- AlB₃N₃P [P6̄m2]: r²SCAN+rVV10 hole conductivity effective mass (directional harmonic mean) 0.544 m₀, median optical transition energy 5.733 eV